According to r2SCAN, Ca3Ag2Si4 (C2/m, no. 12) has an imaginary dielectric function ε_2 (interband only) at 3 eV of 13 and an imaginary dielectric function ε_2 (interband only) at 5 eV of 6.5.
According to r2SCAN, Ti3O3N2 (Cm, no. 8) has a centre of the most intense infrared absorption band of 418 cm^-1, a highest infrared intensity among the vibrational modes of 6263 km/mol, a sum of infrared (IR) band intensities of 19605 km/mol and a frequency of the highest polar LO mode of 896 cm^-1.
According to r2SCAN shifted to the HSE06 gap, LaCuSnS3 (P21/m) has a refractive index n_a at 589 nm of 3.08, a RI at 589 nm (along b) of 3.39 and an index of refraction at 589 nm for light polarized perpendicular to the ab-plane of 3.62.
According to r2SCAN+rVV10, a-Te-Si (46 at.% Si, balance Te) (remark: a learned potential made the glass) has a high-frequency dielectric constant of 9.11 and a zero-frequency dielectric constant of 11.2.